Computed values

## BaMnRhP2 (space group No. 119)
DFT-PBEsol results
lowest optical-branch frequency at the BZ center (negative for an imaginary mode): 89.42 cm-1

## RbK3Au2P2 (space group Pm), neutral Rb vacancy, 32-atom cell, from the pure elements
DFT (LDA) results
remark: doubtful: it includes the strain energy of another functional's geometry
E_f: 1.71 eV

## CaLaPS (space group No. 160)
r²SCAN+rVV10 results
lattice vibrational free energy at 50 K: 33 meV atom⁻¹
lattice vibrational free energy at 100 K: 30 meV atom⁻¹
lattice vibrational free energy at 200 K: 14 meV atom⁻¹
lattice vibrational free energy at 298 K: -14 meV atom⁻¹
lattice vibrational free energy at 600 K: -140 meV atom⁻¹
lattice vibrational free energy at 1000 K: -367 meV atom⁻¹

## Ba3SrCa2S6 (space group No. 12)
r²SCAN+rVV10 results
energy above the ground-state hull: 43 meV atom⁻¹
energy of cohesion: 5.05 eV/atom
ρ_calc: 3.78 g/cm^3

## W2SeS3 (space group Pm), at 600 K
r²SCAN+rVV10 results
median group speed of heat-carrying modes in the direction of best heat conduction: 2.6 km/s
median lifetime of heat-carrying phonons along the direction of highest thermal conductivity: 25 ps

## niobium trisulfide-I, F dopant on a S site (F_S), 2i, frac. coords. 0.04 0.13 0.84, growth conditions minimizing the defect's E_form
r²SCAN+rVV10 with HSE06 band edges results
ΔE_f(q = +1) with the Fermi energy at the VBM: 0.55 eV
ΔE_f(q = 0) with the Fermi energy at the VBM: 0.98 eV
ΔE_f(q = -1) with the Fermi energy at the VBM: 1.76 eV

## CsRbCdF4 (space group No. 107)
DFT-r2SCAN results
energy above the ground-state hull: 4 meV atom⁻¹
energy of cohesion: 3.63 eV/atom
ρ_calc: 4.77 g/cm^3

## TaIr4Al5 (space group No. 123)
DFT-r2SCAN results
Ta 5d orbital occupancy per atom: 4.2
E_F-referenced center of mass of the occupied Ta 5d partial DOS: -2.53 eV
Ir 5d orbital occupancy per atom: 8.2
E_F-referenced center of mass of the occupied Ir 5d partial DOS: -4.09 eV
Al 3p orbital occupancy per atom: 2.2
E_F-referenced center of mass of the occupied Al 3p partial DOS: -5.26 eV